DFT results

r²SCAN run on La2PtIn3 [P6_3/mmc] finished: EFG tensor eigenvalue Vzz for La = 16.1 ×10²¹ V/m², ηQ(La) = 0.00, absolute value of the nuclear quadrupole coupling constant of lanthanum = 80.0 MHz, highest La NQR frequency = 17.1 MHz, EFG tensor eigenvalue Vzz for In = 9.62 ×10²¹ V/m², ηQ(In) = 0.81
PET-MAD run on Ni2HfSb [P63/mmc], (10-12) surface finished: ΔE_ads of undissociated H2 (relaxed and computed with an ML potential) = -0.40 eV
LDA run on rock-salt BaO [Fm-3m] finished: bulk modulus = 86 GPa [experiment: bulk modulus 73.97 GPa (rock salt, 296 K, adiabatic, Hill average of single-crystal constants, ultrasonic pulse)]
r²SCAN run on Ba2ZrIrO6 [Fm-3m] finished: CIELAB lightness L* = 47, CIELAB red-green coordinate a* = -3, b* = -5, chroma C* = 6
r2SCAN+rVV10 run on WSe2(0001) covered by NbGe2(0001) finished: closest atomic contact across the interface = 2.97 Å, interfacial dipole = 0.333 eV
r²SCAN run on V7Ga3 [C2/m] (remark: metallic, and in good metals electrons carry most of the heat) finished: bulk/shear modulus ratio = 1.91, longitudinal speed of sound = 5.97 km/s, transverse elastic wave velocity vt = 3.32 km/s, average elastic wave velocity vm = 3.69 km/s, T_Debye = 456 K, minimum lattice thermal conductivity κ_min = 1.2 W/mK
r2SCAN+rVV10 run on BiAuTe [P3m1] finished: plasma energy = 5.27 eV, r.m.s. Fermi speed = 9.05 ×10⁵ m/s, ρ0λ product = 17.3 ×10⁻¹⁶ Ω m², smallest intraband plasma frequency = 5.22 eV, max. plasma freq. = 5.36 eV, ρ × λ (best axis) = 16.5 ×10⁻¹⁶ Ω m²
HSE run on Sc2Pd8Te [P4/mmm], neutral Pd-on-Sc antisite, 33-atom cell finished: density of states N(E) averaged over approximately EF ± 0.4 eV = 0.315 states/eV per atom
r²SCAN run on YZr2Ni9 [P4/mmm] finished: Re εr at 633 nm wavelength = 10, imaginary part of the dielectric constant at a wavelength of 633 nm = 46
BEEF-vdW run on YVS4 [P-1] finished: ΔEf = -1.35 eV atom⁻¹
r²SCAN run on Ca4Ni2CuC5 [C2/m] finished: elastic constant C44 = 29.9 GPa, elastic constant C55 = 76.2 GPa, elastic constant C66 = 15.3 GPa, elastic constant C15 = -24.3 GPa, elastic constant C25 = 2.9 GPa, elastic constant C35 = -19.9 GPa
r²SCAN run on TbNiGe [Pnma] finished: 400–700 nm absorption cross section per volume of a sphere in water in the small-particle limit = 15 μm²/μm³, 700–1350 nm absorption cross section per volume of a sphere in water in the small-particle limit = 7.0 μm²/μm³
PBEsol+DMFT run on Mn2Fe5Co [I4mm], (100) surface, 3.9 Å film finished: largest screened d-shell local moment in the paramagnetic phase = 3.669 Bohr magnetons, largest instantaneous d-shell magnetic moment = 3.798 Bohr magnetons
r2SCAN with HSE06 band edges run on amorphous ZrO2 with a crystalline Ti3YC4 metal gate (remark: a learned potential made the glass; doubtful) finished: Schottky barrier to the valence band = 4.374 eV
r2SCAN with HSE06's shift run on amorphous (SiO2)0.611(B2O3)0.257(P2O5)0.132 (remark: a learned potential made the glass) finished: computed Tauc optical gap = 7.687 eV, index of refraction at 633 nm = 1.465
r2SCAN+U run on Sr2CoO4 [Cmce] finished: Weiss temperature = 287 K
PET-OMAD-S (machine-learned potential) run on Li3MgAl4 [P-4m2] finished: Voigt–Reuss–Hill shear modulus = 17.91 GPa, aggregate Young's modulus Y (VRH) = 47.56 GPa, c11 = 84.67 GPa, c12 = 12.60 GPa, c13 = 42.40 GPa, c33 = 51.13 GPa
r²SCAN run on Eu2Cu3AuGe4 [C222] (remark: doubtful: it includes the strain energy of another functional's geometry) finished: ΔEf = -0.51 eV atom⁻¹
r²SCAN run on CoNi2 [C2/m] finished: EFG tensor eigenvalue Vzz for Co = 1.55 ×10²¹ V/m², ηQ(Co) = 0.41, absolute value of the nuclear quadrupole coupling constant of cobalt = 15.7 MHz, highest Co NQR frequency = 3.31 MHz
r2SCAN+rVV10 with HSE06 band edges run on Ge5Te4S [Imm2], Te vacancy, site 4d at 0 0.1 0.13, in the growth that favours it most (remark: further charges may be stable) finished: formation energy at the VBM for charge state 0 = 0.92 eV, formation energy at the VBM for charge state -1 = 0.92 eV, formation energy at the VBM for charge state -2 = 0.92 eV
HSE06+SOC run on SrMgSn [Pnma] finished: intrinsic Saa(300 K) = 22 μV K⁻¹, intrinsic Saa(600 K) = 44 μV K⁻¹, intrinsic Saa(900 K) = 44 μV K⁻¹, undoped b-axis Seebeck coefficient at 300 K = -44 μV K⁻¹, undoped b-axis Seebeck coefficient at 600 K = -94 μV K⁻¹, undoped b-axis Seebeck coefficient at 900 K = -111 μV K⁻¹
HSE06+SOC run on Ge–Ge0.28125Si0.71875 heterointerface on a (001) Si0.25Ge0.75 substrate finished: CBO (Ge0.28125Si0.71875 − Ge) = -0.499 eV, VBO (Ge − Ge0.28125Si0.71875) = 0.520 eV, computed energy gap of Ge = 0.704 eV, computed energy gap of Ge0.28125Si0.71875 = 0.725 eV
PET-OMat-S (machine-learned potential) run on Co3Pd2Si5 [P4/mmm] finished: average volume per atom = 12.2 Å^3/atom
BEEF-vdW run on TaRu2In [Fm-3m] finished: average volume per atom = 16.3 Å^3/atom
r2SCAN+SOC run on Ca2Si5N8 [Cc], electrons finished: peak thermoelectric power factor per relaxation time at 300 K = 3.0 ×10¹⁰ W/(m K² s), peak thermoelectric power factor per relaxation time at 600 K = 8.0 ×10¹⁰ W/(m K² s), peak thermoelectric power factor per relaxation time at 900 K = 13 ×10¹⁰ W/(m K² s)
r2SCAN+rVV10 run on amorphous (SiO2)0.837(La2O3)0.163 (remark: a learned potential made the glass) finished: density (d) = 3.576 g/cc, Young's modulus = 66.174 GPa, average cation coordination = 4.770, average distance between bonded atoms = 1.968 Å, formation energy relative to the pure elements = -3.208 eV atom⁻¹
HSE run on IrNi [I4_1/amd] finished: c13 = 224.4 GPa, c33 = 498.9 GPa, c44 = 171.2 GPa, Poisson's ratio (Hill) = 0.301, isotropic aggregate VP = 5.420 km/s, S-wave velocity of the polycrystalline material = 2.891 km/s
HSE06+D3 run on zinc-blende BeS [F-43m] finished: average volume per atom = 13.8 Å^3/atom
HSE run on MnRh2O4 [Fd-3m] finished: largest unsigned sphere-projected magnetic moment among manganese sites = 4.08 Bohr magnetons
r²SCAN run on HfTaB2 [Amm2] finished: average volume per atom = 12.0 Å^3/atom
r²SCAN run on Sm2Mn3Cu9P7 [P-6] finished: Sm 5d orbital occupancy per atom = 2.4, occupied Sm 5d band centre relative to EF = -4.04 eV, Mn 3d orbital occupancy per atom = 5.6, occupied Mn 3d band centre relative to EF = -3.56 eV, Cu 3d orbital occupancy per atom = 9.7, occupied Cu 3d band centre relative to EF = -3.93 eV
r2SCAN+rVV10 run on (C6H4S4)(C6O2I4) [P-1] finished: ΔEf = 0.14 eV atom⁻¹